DFT results

r²SCAN+rVV10 predicts that gallium orthovanadate (#148) has a cell volume V (hexagonal axes, Z = 6) of 443.9 Å³.
HSE06+D3 gives C12As4N12BrF31 (P1) a cell volume V of 835.2 Å³ and a number of atoms in the cell of 60.
DFT (PBEsol) predicts that GaLi3P2O8 (#12) has a cell volume V (28 atoms) of 265.0 Å³.
DFT (PBEsol) predicts that GeSiO4 (#14) has a cell volume V of 103.3 Å³ and a number of formula units Z of 2.
SevenNet-l3i5 (machine-learned potential) predicts that MoPt2-type Ni2Cr has a cell volume V of 65.73 Å³ and a number of atoms in the cell of 6.
SevenNet-l3i5 (machine-learned potential) predicts that LaPdMgGa2 (F222) has a cell volume V of 419.7 Å³ and a number of atoms in the cell of 20.
PBEsol+D3(BJ) gives HgBe3S4 (#215) a cell volume V (Z = 1) of 130.8 Å³.
PET-OMat-S (machine-learned potential) gives RbH (R3m) a cell volume V (hexagonal axes) of 330.0 Å³, a number of formula units Z of 6 and a volume per atom of 27.50 Å³.
DFT (PBEsol) predicts that ZnCdMgS3 (#156) has a cell volume V (Z = 1) of 132.8 Å³.
r²SCAN+rVV10 gives wurtzite-derived Zn2PN3 a cell volume V (24 atoms) of 248.9 Å³.
DFT (PBEsol) predicts that W4Ti (#69) has a cell volume V of 314.0 Å³, a number of atoms in the cell of 20 and a volume per atom of 15.70 Å³.
hybrid DFT (HSE06) gives AlSi3C3N (#31) a cell volume V (16 atoms) of 165.1 Å³ and a volume per atom of 10.32 Å³.
PET-OMAD-S (machine-learned potential) gives InZrHf (#46) a cell volume V (12 atoms) of 264.7 Å³ and a volume per atom of 22.06 Å³.
HSEsol predicts that AlAuTa2 (#123) has a cell volume V (4 atoms) of 65.72 Å³ and a volume per atom of 16.43 Å³.
hybrid DFT (HSE06) predicts that Pd4Se (P-421c) has a cell volume V of 156.8 Å³ and a number of atoms in the cell of 10.
PET-OMAD-S (machine-learned potential) gives MoW8Ir3Pt3Al9 (P1) a cell volume V (Z = 1) of 357.3 Å³.
DFT (PBEsol) gives PbMgC4N4S4 (#82) a cell volume V of 547.9 Å³, a number of atoms in the cell of 28 and a volume per atom of 19.57 Å³.
PET-OMat-S (machine-learned potential) predicts that stannite HgCu2GeS4 (#121) has a cell volume V of 326.7 Å³ and a number of atoms in the cell of 16.
WC gives Sn3SiO8 (#12) a cell volume V of 269.9 Å³ and a number of formula units Z of 2.
DFT (PBEsol) gives YGa3 (R-3m) a cell volume V (hexagonal axes, 48 atoms) of 894.7 Å³.
DFT (PBE) predicts that PdOs4Hf5 (#123) has a cell volume V of 176.1 Å³, a number of atoms in the cell of 10 and a volume per atom of 17.61 Å³.
PET-OMat-S (machine-learned potential) gives Pd3CuIr4 (#21) a cell volume V (16 atoms) of 230.4 Å³ and a volume per atom of 14.40 Å³.
PET-MAD-S 1.6 (machine-learned potential) predicts that Ga2Al2C3 (R-3m) has a cell volume V (hexagonal axes) of 251.6 Å³, a number of atoms in the cell of 21 and a volume per atom of 11.98 Å³.
DFT (r2SCAN) gives Sc8Te3Se (#38) a cell volume V of 525.3 Å³, a number of atoms in the cell of 24 and a volume per atom of 21.89 Å³.